{"formula": "CsSrSbBr6(11-20) slab", "sg": "P312", "case": "3.8 Å film", "xc": "DFT-LDA", "remark": "doubtful: the cells may differ in a second way, such as a distortion that only some of them made, so their differences needn't come from the stated change", "surface electron affinity [eV]": 4.18}
{"formula": "B2 CoFe", "xc": "DFT-LDA", "density of states N(E) averaged over approximately EF ± 0.2 eV [states/eV per atom]": 0.995, "average Fermi velocity [10⁵ m/s]": 3.052, "electron spin polarization in an energy window around EF [%]": -68.80, "largest atomic spin magnetic moment [μB]": 2.532, "experimental value": "ordered moment = 2.8 μB (for Fe, ordered alloy, approximate, neutron diffraction and magnetization)"}
{"formula": "Y6NiCuGe4", "sg": "P2/c", "xc": "r2SCAN meta-GGA", "shear modulus [GPa]": 45, "E [GPa]": 114}
{"formula": "Y4RhAg3", "sg": "P4/mmm", "xc": "r2SCAN meta-GGA", "unscreened Drude plasma energy [eV]": 4.95, "minimum unscreened plasma energy over polarizations [eV]": 4.82, "lowest plasmon energy ħω_pl [eV]": 11.60, "plasmonic figure of merit −ε′/ε″ at 633 nm": 0.49, "percentage of solar radiation absorbed by an opaque slab [%]": 39, "visible light transmission (VLT) through a 10 nm film [%]": 51}